Calculated properties

Na3MnH6 [R-3, #148] was studied in PBEsol (remark: another spin order may be lower), where its total spin moment equals 2.0 μB/formula unit.
TiVSn2O8 [Immm, #71] was studied in mBEEF (remark: another spin order may be lower), where its total spin moment equals 1.00 μB/formula unit.
CoSi2 [P4/mmm, #123] was studied in HSE06 (remark: other calculations of this phase find no net moment), where its total spin moment equals 0.77 μB/formula unit.
perovskite LuGaO3 [Pnma, #62] was studied in HSE06, where its total spin moment equals 0.00 μB/formula unit.
Within LDA, PtCo5Pd2 [P3m1] (remark: another spin order may be lower) is found to have a total spin moment of 8.82 μB/formula unit.
MgHf3N [Cmcm, #63] was studied in r2SCAN, where its total spin moment equals 0.00 μB/formula unit.
GaMoO4 [I41md, #109] was studied in r2SCAN+U+rVV10, where its total spin moment equals 0.00 μB/formula unit.
KFeSe2 [I-4m2, #119] was studied in r2SCAN, where its total spin moment equals 0.00 μB/formula unit.
TiZrVS6 [P3m1, #156] was studied in PBEsol (remark: another spin order may be lower), where its total spin moment equals 1.02 μB/formula unit.
La2YBC3 [P4/mmm, #123] was studied in r2SCAN, where its total spin moment equals 0.00 μB/formula unit.
Within r2SCANh, SrFeO4 [P21/c] is found to have a total spin moment of 0.00 μB/formula unit.
Within r2SCAN+U, NiSeO3 [Pnma, #62] is found to have a total spin moment of 0.00 μB/formula unit.